DFT results

Q: What does GGA-PBEsol give for CdZnSeTe (R3m)?
A: The unit cell volume (hexagonal axes) is 335.8 Å³, the number of formula units Z is 3 and the volume per atom is 27.98 Å³.

Task: estimate the GGA-PBEsol result for ZnMg (Pmmn).
Answer: unit cell volume 69.31 Å³, number of formula units Z 2 and volume per atom 17.33 Å³

Task: estimate the vdW-DF2 result for SnB$_2$O$_3$F$_2$ (P31m).
Answer: unit-cell volume 88.22 Å³ and number of atoms in the cell 8

Task: estimate the PET-OMAD-S (machine-learned potential) result for Ag$_3$MgLi$_2$ (P$\bar{3}$m1).
Answer: unit-cell volume 96.21 Å³ and number of atoms in the cell 6

Q: What does SevenNet-l3i5 (machine-learned potential) give for PbAg$_3$ (Fm$\bar{3}$m)?
A: The volume of the unit cell (16 atoms) is 334.0 Å³ and the volume per atom is 20.87 Å³.

Task: estimate the vdW-DF-cx result for Mg$_4$SSe$_3$ (Pm).
Answer: volume of the conventional unit cell 208.4 Å³ and number of atoms in the cell 8

Q: What does PET-OMat-S (machine-learned potential) give for Ga$_2$In$_3$As$_5$ (C2)?
A: The cell volume V is 543.5 Å³, the number of atoms in the cell is 20 and the volume per atom is 27.18 Å³.

Task: estimate the r²SCAN result for Al$_2$RbF$_7$ (P4/mmm).
Answer: unit cell volume 130.0 Å³, number of formula units Z 1 and volume per atom 13.00 Å³

Task: estimate the optB86b-vdW result for diamond-cubic Ge.
Answer: unit cell volume 186.5 Å³ and number of atoms in the cell 8

Task: estimate the r²SCAN result for MgAgAl (Pnma).
Answer: conventional cell volume (12 atoms) 218.9 Å³

Q: What does r²SCAN give for Sm$_{30}$O$_{46}$ (C2/m)?
A: The volume of the unit cell is 2268 Å³ and the number of formula units Z is 2.

Q: What does r²SCAN give for AgLi$_2$PSe$_4$ (I$\bar{4}$2m)?
A: The volume of the unit cell is 371.9 Å³, the number of formula units Z is 2 and the volume per atom is 23.24 Å³.

Q: What does r²SCAN give for Zr2CuAl (P4/mmm)?
A: The unit cell volume (Z = 1) is 72.18 Å³.

Q: What does revPBE give for PdK$_2$Br$_4$ (P4/mmm)?
A: The volume of the conventional unit cell (7 atoms) is 268.0 Å³.

Task: estimate the GGA-PBEsol result for Hg4MgSeTe4 (I-4).
Answer: unit-cell volume (20 atoms) 649.4 Å³

Task: estimate the GGA-PBEsol result for Hg$_7$Ti$_{10}$N$_6$ (R3m).
Answer: unit-cell volume (hexagonal axes, 69 atoms) 981.2 Å³ and volume per atom 14.22 Å³

Task: estimate the SevenNet-l3i5 (machine-learned potential) result for Sr2Co2O5 (P4/mmm).
Answer: volume of the conventional unit cell 116.6 Å³ and number of atoms in the cell 9

Task: estimate the BEEF-vdW result for CoSi (C2/m).
Answer: cell volume V 189.9 Å³ and number of atoms in the cell 16

Q: What does GGA-PBEsol give for ZnCoBa$_2$N (P4/mmm)?
A: The volume of the conventional unit cell is 113.4 Å³ and the number of formula units Z is 1.

Task: estimate the r²SCAN result for Zr2SiN4 (P21/m).
Answer: unit cell volume 176.8 Å³ and number of atoms in the cell 14

Q: What does HSE give for MgSO4 (Cmcm)?
A: The unit cell volume is 291.8 Å³ and the number of formula units Z is 4.

Q: What does GGA-PBEsol give for Ga$_2$BP$_2$As (I$\bar{4}$m2)?
A: The volume of the conventional unit cell is 212.5 Å³ and the number of formula units Z is 2.

Q: What does r2SCAN0 give for K$_2$Cs$_4$SbP (P$\bar{6}$m2)?
A: The cell volume is 369.5 Å³ and the number of formula units Z is 1.

Task: estimate the PBE+U result for EuRh4B (P6/mmm).
Answer: volume of the unit cell (Z = 2) 190.0 Å³